Simulation summary

Ba₃Bi₂ (I-42d, no. 122) by r2SCAN meta-GGA → r²SCAN energy gap without spin-orbit interaction 0.19 eV
C₁₄H₂₀Cl₂N₂Na₂O₇S₂ (C2, no. 5) by r2SCAN meta-GGA → r²SCAN energy gap without spin-orbit interaction 3.74 eV